[r2SCAN] Cr9FeB6 (I4/m): elastic constant C16 = 12.8 GPa
[r2SCAN] BaCuIrO6 (C2): elastic constant C11 = 142 GPa, elastic constant C12 = 70.1 GPa, elastic constant C13 = 55.9 GPa, elastic constant C22 = 155 GPa, elastic constant C23 = 50.3 GPa, elastic constant C33 = 98.0 GPa
[r2SCAN+rVV10] SbOSe (C2): elastic constant C44 = 23.2 GPa, elastic constant C55 = 12.0 GPa, elastic constant C66 = 6.0 GPa, elastic constant C15 = -2.4 GPa, elastic constant C25 = 6.1 GPa, elastic constant C35 = 1.8 GPa
[r2SCAN+rVV10] Ba2MgAs2 (Cmc21): elastic constant C44 = 20.7 GPa, elastic constant C55 = 30.8 GPa, elastic constant C66 = 29.0 GPa
[r2SCAN+rVV10] La4SnAsTe2 (P2/m): elastic constant C11 = 102 GPa, elastic constant C12 = 31.3 GPa, elastic constant C13 = 44.3 GPa, elastic constant C22 = 102 GPa, elastic constant C23 = 44.6 GPa, elastic constant C33 = 85.5 GPa
[r2SCAN] Mg3Ga6Al (Immm): elastic constant C11 = 66.5 GPa, elastic constant C12 = 40.2 GPa, elastic constant C13 = 44.8 GPa, elastic constant C22 = 88.7 GPa, elastic constant C23 = 52.5 GPa, elastic constant C33 = 102 GPa
[r2SCAN] Zr2Mn3Al (P63/mmc): elastic constant C11 = 199 GPa, elastic constant C12 = 28.9 GPa, elastic constant C13 = 36.1 GPa, elastic constant C33 = 208 GPa, elastic constant C44 = 70.8 GPa
[r2SCAN] ScZr2Rh9 (P4/mmm): elastic constant C11 = 319 GPa, elastic constant C12 = 173 GPa, elastic constant C13 = 171 GPa, elastic constant C33 = 318 GPa, elastic constant C44 = 142 GPa, elastic constant C66 = 142 GPa
[r2SCAN] RbPO3 (P21/c): elastic constant C46 = 10.7 GPa
[r2SCAN] SrMoO3(SeO3) (P-1): elastic constant C11 = 94.1 GPa, elastic constant C12 = 46.2 GPa, elastic constant C13 = 28.0 GPa, elastic constant C22 = 172 GPa, elastic constant C23 = 33.1 GPa, elastic constant C33 = 75.8 GPa
[r2SCAN] Ru2MnSb (Fm-3m): elastic constant C11 = 328 GPa, elastic constant C12 = 153 GPa, elastic constant C44 = 122 GPa
[r2SCAN] CaPd3P2 (C2/m): elastic constant C44 = 51.8 GPa, elastic constant C55 = 54.7 GPa, elastic constant C66 = 43.5 GPa, elastic constant C15 = 11.2 GPa, elastic constant C25 = 4.0 GPa, elastic constant C35 = -8.2 GPa
[r2SCAN] Cs3NaW2O8 (P-3m1): elastic constant C11 = 45.5 GPa, elastic constant C12 = 22.2 GPa, elastic constant C13 = 8.5 GPa, elastic constant C33 = 72.5 GPa, elastic constant C44 = 8.2 GPa, elastic constant C14 = 3.2 GPa
[r2SCAN] Zr3Ni4Bi2Sb2 (I-42m): elastic constant C11 = 208 GPa, elastic constant C12 = 65.1 GPa, elastic constant C13 = 61.6 GPa, elastic constant C33 = 198 GPa, elastic constant C44 = 56.1 GPa, elastic constant C66 = 63.1 GPa
[r2SCAN+U] Cr3Sb(PO4)6 (P1): elastic constant C45 = 1.9 GPa, elastic constant C46 = -5.3 GPa, elastic constant C56 = 1.4 GPa
[r2SCAN+rVV10] CdC5ONH5Cl2 (C2/c) (remark: elastically unstable): elastic constant C44 = 6.9 GPa, elastic constant C55 = 10.9 GPa, elastic constant C66 = -0.7 GPa, elastic constant C15 = -2.7 GPa, elastic constant C25 = -1.4 GPa, elastic constant C35 = -9.3 GPa
[r2SCAN] CaRh4Ga2Si (R-3m): elastic constant C11 = 245 GPa, elastic constant C12 = 125 GPa, elastic constant C13 = 66.4 GPa, elastic constant C33 = 53.4 GPa, elastic constant C44 = 42.7 GPa, elastic constant C14 = 0.8 GPa
[r2SCAN+rVV10 and r2SCAN] TlTbP2Se6 (P21): elastic constant C46 = 1.7 GPa
[r2SCAN+rVV10] C4H2Cl2N2 (P21/c): elastic constant C46 = 3.5 GPa
[r2SCAN] Nb4Mn3Fe (Pmmm): elastic constant C11 = 405 GPa, elastic constant C12 = 132 GPa, elastic constant C13 = 128 GPa, elastic constant C22 = 337 GPa, elastic constant C23 = 188 GPa, elastic constant C33 = 337 GPa
[r2SCAN] Mg3ZrNi8 (R3m): elastic constant C11 = 255 GPa, elastic constant C12 = 103 GPa, elastic constant C13 = 95.0 GPa, elastic constant C33 = 263 GPa, elastic constant C44 = 66.2 GPa, elastic constant C14 = -12.6 GPa
[r2SCAN] PtAl4Ge (P4/mmm): elastic constant C11 = 167 GPa, elastic constant C12 = 86.1 GPa, elastic constant C13 = 82.5 GPa, elastic constant C33 = 127 GPa, elastic constant C44 = 81.6 GPa, elastic constant C66 = 32.9 GPa
[r2SCAN] 2H-AgGaO2 (P63/mmc): elastic constant C11 = 259 GPa, elastic constant C12 = 94.9 GPa, elastic constant C13 = 79.8 GPa, elastic constant C33 = 449 GPa, elastic constant C44 = 13.8 GPa
[r2SCAN] SrVCoAs2 (I-4m2): elastic constant C11 = 128 GPa, elastic constant C12 = 24.0 GPa, elastic constant C13 = 47.2 GPa, elastic constant C33 = 92.4 GPa, elastic constant C44 = 19.1 GPa, elastic constant C66 = 38.4 GPa